Formula & Space group & System & Method & Computed band gap [eV] \\
\hline
Mg32CrV7O40 & P2/m & - & r2SCANh & 2.42 \\
ordered K$_{1.5}$Na$_{0.5}$WO$_{4}$ & #15 & - & HSE06 hybrid DFT & 6.63 \\
TiV5Pd2 & P-4m2 & - & r2SCAN meta-GGA & 0.00 \\
Y$_{2}$CaO$_{4}$ & #227 & - & r2SCAN meta-GGA & 4.81 \\
MgSeO$_{4}$ & #82 & - & HSE06 hybrid DFT & 6.29 \\
Cd$_{4}$PbSe$_{5}$ & #44 & -4.5% uniaxial strain parallel to [001] & TM & 1.37 \\
Zr$_{3}$PbBa$_{2}$O$_{9}$ & #5 & +3.6% biaxial (100) strain at constant perpendicular cell length & HSE06 hybrid DFT & 4.65 \\
Au$_{2}$SiSe$_{3}$ & #9 & - & r2SCAN meta-GGA & 1.33 \\